First-principles data

Within r2SCAN meta-GGA, silver antimonide (Ag<sub>11</sub>Sb<sub>3</sub>) (space group Amm2) is found to have an energy above hull (E<sub>hull</sub>) of 39 meV atom⁻¹, a cohesive energy of 2.76 eV/atom, a D(E<sub>F</sub>) of 0.18 per eV per atom, a bare linear specific-heat coefficient γ<sub>b</sub> of 5.7 mJ/(mol K²), a density ρ of 9.65 g/cm3 and an energy of formation including the spin-orbit interaction of 0.041 eV/atom.